DFT results

[r2SCAN+rVV10 with the RPA's correction] In₂Ag₂TeSe₃ (#5), V_Ag[0]: RPA-corrected silver vacancy formation energy = 0.81 eV